Benchmark for B1 HfC

Lattice thermal conductivity at 300 K
- calculated, r2SCAN: 72 W/(m K)
- expt.: 22.2 W/(m K) (thermal conductivity, cubic)
- expt.: 22 W/(m K) (thermal conductivity)
- expt.: 22.15 W/(m K) (thermal conductivity, rock salt)

Cohesive energy
- calculated, the RPA on formation and cohesion (on r²SCAN's orbitals): 7.77 eV/atom
- calculated, r²SCAN+rVV10: 8.32 eV/atom
- calculated, PBE: 8.06 eV/atom
- calculated, RPA, on the r²SCAN structure: 7.77 eV/atom
- calculated, r2SCAN: 8.07 eV/atom
- expt.: 1510 kJ/mol, or 7.825 eV per atom (B1)
- expt.: 8.05 eV per atom (cubic, atomization energy from thermochemical data at 298 K)
- expt.: 7.985 eV per atom (NaCl-type)

Heat capacity at 300 K
- calculated, r²SCAN, quasi-harmonic to first order, at constant pressure, with the electrons' part, if any: 38.2 J/(K mol HfC)
- calculated, PBEsol: 37.9 J/(K mol HfC)
- calculated, PBE: 38.5 J/(K mol HfC)
- calculated, first-order quasi-harmonic phonons in HSE06 (with r²SCAN's k-mesh correction): 38 J/(K mol HfC)
- calculated, PET-OMAD-S (machine-learned potential): 38.74 J/(K mol HfC)
- calculated, r2SCAN: 38.04 J/(K mol HfC)
- expt.: 34.43 J/(mol K) (heat capacity, 298 K)
- expt.: 37.28 J/(mol K) (heat capacity, 295.35 K, zone-refined)